6H-perovskite Ir$_{2}$NiBa$_{3}$O$_{9}$, (10$\bar{1}$0) slab, terminated by a half layer of Ba$_{2}$Ni$_{2}$, with O beneath by r2SCAN meta-GGA => E$_{vac}$ − E$_{F}$ 3.45 eV
C15 ZrCr2 [Fd-3m], (111) surface, no spin by GGA-PBEsol => E$_{vac}$ − E$_{F}$ 3.04 eV